r2SCAN run on monoclinic Ag2Al2SeS3 (No. 5) finished: electric field gradient (EFG) Vzz at silver nuclei = 5.22 ×10²¹ V/m², ηQ(Ag) = 0.27, electric field gradient (EFG) Vzz at aluminum nuclei = 0.29 ×10²¹ V/m², ηQ(Al) = 0.43, Al quadrupolar coupling constant CQ (absolute value) = 1.03 MHz, maximum aluminum nuclear quadrupole resonance (NQR) frequency = 0.299 MHz
r2SCAN run on orthorhombic YNi4Sn (No. 65) finished: electric field gradient (EFG) Vzz at yttrium nuclei = 7.30 ×10²¹ V/m², ηQ(Y) = 0.71, electric field gradient (EFG) Vzz at tin nuclei = -8.18 ×10²¹ V/m², ηQ(Sn) = 0.16